Q: What does HSE06 give for CsNaMnBr4 [P21/m]?
A: The calculated bandgap is 4.7 eV.

Q: What does r2SCAN+U give for AgV2(PO4)3 [R-3c]?
A: The n(O 2p) per atom summed over filled states is 5.0 and the occupied O 2p band centre relative to the VBM is -3.97 eV.